Li5Mn7O16 (space group Pnnm) by PBEsol+DMFT at 600 K, paramagnetic -> largest equal-time local moment along one axis in DMFT 3.98 μB, DMFT long-time local moment along one axis in the paramagnetic state, maximum over sites 3.89 μB, E_g (DMFT, paramagnetic) 1.5 eV